Crystal & Space group & Theory & Result \\
\hline
MoO2(HPO4)·H2O & P21/m & r2SCAN+rVV10 & volume of the conventional unit cell 275.0 Å³; number of formula units Z 2; volume per atom 11.46 Å³ \\
Al$_4$Cu$_3$Pt & P4/mmm & r2SCAN+rVV10 & cell volume V (Z = 1) 106.1 Å³; volume per atom 13.26 Å³ \\